Calculated properties

* RhLi₂Rb₂O₄ in C2/m, No. 12: DFT (r2SCAN) mean Bader charge (Rb) 0.82 e, mean Bader charge (Li) 0.87 e, mean Bader charge (Rh) 1.48 e, mean Bader charge (O) -1.22 e